Simulation summary

r²SCAN+U run on Ca2Hg2FeO5 in C2/m finished: magnetic moment per atom = 0.0 μB/atom
DFT (PBE) run on Ba2Bi2Te in Fmmm finished: crystal density = 6.81 g/cc, formation energy ΔE_cp relative to the most competing phases = 109 meV per atom, cohesive energy E_c = 3.27 eV/atom, D(E_F) = 0.08 per eV per atom
DFT (r2SCAN) run on beta-lithium nitride finished: crystal density = 1.72 g/cc, formation energy ΔE_cp relative to the most competing phases = 8 meV per atom, cohesive energy E_c = 2.82 eV/atom [expt.: Li3N (phase not stated): density = 1.27 g/cm³ (hexagonal)]
AM05 run on rhombohedral Li₂NbBiO₆ in R-3, #148 finished: direction-averaged hole mass m_h (harmonic mean) = 2.228 m_e
Boltzmann equation in r²SCAN run on orthorhombic Na₃AgO₂ in Ibam, #72 finished: average κ_L at room temperature (BTE, r2SCAN) = 4.32 W m⁻¹ K⁻¹
r²SCAN+rVV10 run on hexagonal KNi₂AlO₆ in P6₃/mcm, #193 finished: theoretical bandgap energy = 2.0 eV
DFT (LDA) run on monoclinic ScIn₂YN₄ in C2/m, #12 (remark: doubtful: it includes the strain energy of another functional's geometry) finished: formation energy = -1.1 eV/atom
r²SCAN+U run on Cs2NiO2(O2) in C2/m finished: atomic volume = 29 Å³/atom